DFT (r2SCAN) gives BaAgAl₂Sn in I4mm, No. 107 (remark: metallic, and in good metals electrons carry most of the heat) a Pugh ratio (K/G) of 1.76, a longitudinal sound velocity v_L of 4.11 km s⁻¹, a transverse speed of sound of 2.34 km s⁻¹, an average speed of sound of 2.60 km s⁻¹, a Debye temperature of 264 K and a minimal lattice thermal conductivity (k_min) of 0.57 W/(m K).
DFT (r2SCAN) gives Sc₃CuSi₃ in C2/m, No. 12 a g(E_F) of 0.45 per eV per atom.
DFT (r2SCAN) gives ZnAs (zinc monoarsenide) in P-1, No. 2 an As quadrupolar coupling magnitude of 172 MHz and an As NQR frequency ν_NQR (highest line) of 86.3 MHz.
DFT (r2SCAN) gives Na₃Mg₂RhO₆ in C2/m, No. 12 an E_hull of 0.0 meV atom⁻¹, a cohesive energy E_c of 4.35 eV per atom and a ρ of 4.13 g/cm^3.
r2SCAN+U shifted to the HSE06 gap predicts that K₂Co₃ScF₁₂ in C2/m, No. 12 has a calculated blueshift of the absorption onset from the bandgap of 0.57 eV, an E_onset (direct absorption, α = 10/μm) of 2.83 eV, a direct-transition absorption coefficient α(589 nm) of 2.3 per μm and an ideal solar conversion efficiency of a 0.5 micron thick PV cell without phonon-assisted absorption of 16.4 %.
DFT (r2SCAN) predicts that SrZnGa in C2/m, No. 12 has a Zn quadrupolar coupling magnitude of 11.5 MHz, a Zn NQR frequency ν_NQR (highest line) of 3.40 MHz, an electric field gradient (EFG) V_zz at gallium nuclei of 4.71 ×10²¹ V/m², a (V_xx − V_yy)/V_zz at the Ga site of 0.18, a Ga quadrupolar coupling magnitude of 19.5 MHz and a Ga NQR frequency ν_NQR (highest line) of 9.80 MHz.
SevenNet-0 (machine-learned potential) gives MgAu₄Sn in F-43m, No. 216 an E_form of -0.19 eV per atom.
DFT (r2SCAN) gives NbFeP₂ in Pnma, No. 62 a modulus of rigidity of 108 GPa, a Young's modulus of 264 GPa, a Poisson's ratio of 0.23, a ρ of 6.27 g/cm^3, a bulk modulus (K) of 159 GPa and a universal anisotropic index of 0.32.
DFT (r2SCAN) gives CaWO4 in I41/a an electronic dielectric constant of 3.61, an ionic contribution to the dielectric constant of 6.73, an optical refractive index of 1.90, a birefringence δ of 0.011, a sub-bandgap reflectance of 0.096 and an electronic polarisability of 8.65 Å³ per formula unit. Measurements on it find an electronic permittivity of 3.65 (scheelite, in the basal plane), a refractive index of 1.92 (scheelite, at 589 nm, mean index) and a size of the birefringence of 0.016 (scheelite, at 589 nm, natural).
DFT (r2SCAN) gives the B2 cobalt monosilicide (111) surface (top layer a half-occupied layer of Si, then Co) an outward shift δz of outer Si atoms with respect to mid-slab of -0.13 Å.
r2SCAN+rVV10 predicts that RbTl₂IrBr₈ in P2/m, No. 10 has an average volume per atom of 31.6 Å³ per atom.
r2SCAN+rVV10 gives Fm-3m Pt(110) on P-31m Ta2N(10-10), fit 2 a work of separation W_sep of 5.00 J/m2, a minimum distance across the interface d_min of 2.09 Å and a contact potential of 1.27 eV.
DFT (r2SCAN) gives ZrCuAl₂ in R-3m, No. 166 an intensity reflection coefficient at 450 nm of 54 %, an intensity reflection coefficient at 550 nm of 54 %, an intensity reflection coefficient at 633 nm of 55 % and an intensity reflection coefficient at 650 nm of 56 %.
hybrid DFT (HSE06) gives LaZrTe₃ in C2/m, No. 12 a magnitude of the largest Zr magnetic moment within atomic spheres of 0.49 μB.
DFT (r2SCAN) gives Zr4InC2P in P-6m2 an E_form of -1.02 eV per atom.
DFT (r2SCAN) predicts that MoRu₂Zn in P4/mmm, No. 123 has an electric field gradient (EFG) V_zz at molybdenum nuclei of 3.46 ×10²¹ V/m², a (V_xx − V_yy)/V_zz at the Mo site of 0.00, a Mo quadrupolar coupling magnitude of 1.84 MHz, a Mo NQR frequency ν_NQR (highest line) of 0.553 MHz, an electric field gradient (EFG) V_zz at ruthenium nuclei of -3.68 ×10²¹ V/m² and a (V_xx − V_yy)/V_zz at the Ru site of 0.00.
hybrid DFT (HSE06) predicts that a neutral cadmium-site vacancy (V_Cd) (site 2 of 5) in Cd₅Zn₂S₆Se in R3m, No. 160 (42-atom cell, μ_i = μ_i(pure element)) (remark: doubtful: it includes the strain energy of another functional's geometry) has an E_f of 5.20 eV.
HSE06 with spin–orbit coupling predicts that conduction electrons in Ag₃Sc(PO₄)₂ in C2/m, No. 12 has a Seebeck coefficient S at T = 300 K and doping concentration 1e+18 cm⁻³ of -432 μV/K, a Seebeck coefficient S at T = 300 K and doping concentration 1e+19 cm⁻³ of -239 μV/K, a Seebeck coefficient S at T = 300 K and doping concentration 1e+20 cm⁻³ of -84 μV/K and a Seebeck coefficient S at T = 300 K and doping concentration 1e+21 cm⁻³ of -20 μV/K.
r2SCAN+rVV10 gives the (101) surface plane of GaBr₂ (gallium dibromide) in Pnna, No. 52 (top layer Ga, then Br) a calculated surface gap of 3.12 eV.
DFT (r2SCAN) predicts that NiRu₃Co₄ in C222, No. 21 has a density of states N(E) averaged over approximately E_F ± 0.2 eV of 1.051 states/eV per atom, a spin polarization near the Fermi level of -12.97 % and a maximum local spin moment of 1.956 μB.
HSE06+D3 gives TlI (thallium iodide) in Cmcm, No. 63 a magnetic moment per atom of 0.00 Bohr magnetons per atom.
DFT (r2SCAN) gives MgSi₂O₅ in P2/c, No. 13 an average volume per atom of 11.9 Å³ per atom.
r2SCAN with HSE06 band edges predicts that promethium incorporated on the calcium sublattice (Pm_Ca) in olivine-type calcium thiosilicate (4c site (0.23, 0.25, 0.48)) (remark: further charges may be stable) has a spectral width of the emission at T = 300 K (h⁺ capture, initial q = 0) of 0.33 eV.
DFT (PBEsol) predicts that tin incorporated on the copper sublattice (Sn_Cu) in chalcopyrite copper aluminum disulfide (1/10 substitution) (remark: doubtful: the moment doesn't fit the electron count, so bands are partly filled on this k-mesh) has a M_tot per cell of 0.607 μB and a maximum local spin moment of 0.077 μB.